DFT-r2SCAN gives ScZr5N4 (C2/m, No. 12) a net magnetic moment per formula unit of 0.00 μB.
DFT (LDA) predicts that Mn2Ru4Al3In3 (I4/mmm, No. 139) (remark: another spin order may be lower) has a net moment per formula unit of 6.36 μB.
WC predicts that NiY2O4 (I4/mmm, No. 139) (remark: other calculations of this phase find no net moment) has a net moment per formula unit of 0.68 μB.
DFT-r2SCAN gives Sr2Ta5O9 (P4/mmm, No. 123) a net moment of 0.00 μB per formula unit.